Simulation summary

ZrU2 (P6/mmm); HSE06 hybrid DFT; conventional cell volume 61.21 Å³; number of formula units Z 1
AlGa4Zn5 (P4/mmm); r2SCAN meta-GGA; unit-cell volume 157.5 Å³; number of formula units Z 1
In2Y6O (Fm-3m); r2SCAN meta-GGA; cell volume V (36 atoms) 913.0 Å³
HfIn2Pt2 (C2/m); HSEsol; volume of the conventional unit cell 196.2 Å³; number of atoms in the cell 10
Zr3GeO8 (I-42m); rigid-ion Morse (force field); unit-cell volume (24 atoms) 265.9 Å³
Ga2Ru4ScHf5 (I4/mmm); r2SCAN meta-GGA; unit cell volume (Z = 2) 413.6 Å³; volume per atom 17.23 Å³
Ti2Ge (P-62m); r2SCAN meta-GGA; cell volume V (9 atoms) 146.2 Å³
Sn2Bi2Te5 (Cm); DFT-LDA; volume of the unit cell (Z = 2) 596.4 Å³
Pd6AuAl2 (Fmmm); GGA-PBEsol; unit-cell volume (Z = 4) 525.3 Å³; volume per atom 14.59 Å³
Rh3ScZr2 (Immm); GGA-PBEsol; conventional cell volume 206.0 Å³; number of formula units Z 2; volume per atom 17.17 Å³
Si2CO6 (C222); r2SCAN meta-GGA; cell volume V 207.6 Å³; number of formula units Z 2
chalcopyrite ZnSnAs2 (I-42d); r2SCAN0; cell volume V (Z = 4) 399.5 Å³
Y6B7F6 (C2/m); r2SCAN+rVV10; unit cell volume 487.2 Å³; number of formula units Z 2
In3Ga3SeS2Te3 (P1); r2SCAN+D3(BJ); unit cell volume 342.2 Å³; number of formula units Z 1
Au4Nb (I4/m); r2SCAN meta-GGA; unit-cell volume 174.0 Å³; number of atoms in the cell 10
CsLa3Ir3Si10 (Cmcm); r2SCAN meta-GGA; unit cell volume (68 atoms) 1373 Å³